First-principles data

Within PBEsol+DMFT, ordered NbSe1.5Te0.5 in P-6m2 is found to have a largest lasting magnetic moment of any d shell in the paramagnetic regime of 0.302 Bohr magnetons, a max. d-shell μ_inst of 1.754 Bohr magnetons and a quasiparticle mass enhancement 1/Z of 1.186.
Within PBEsol+DMFT, PbMnCdF6 in P312 (on the lattice of PbMnZnF6) is found to have a largest lasting magnetic moment of any d shell in the paramagnetic regime of 4.899 Bohr magnetons and a max. d-shell μ_inst of 4.909 Bohr magnetons.